Simulation summary

| crystal | symmetry | theory | Curie Weiss temperature [K] |
|---|---|---|---|
| monoclinic K2MnCr2S6 | C2/m, monoclinic | r2SCAN | 212 |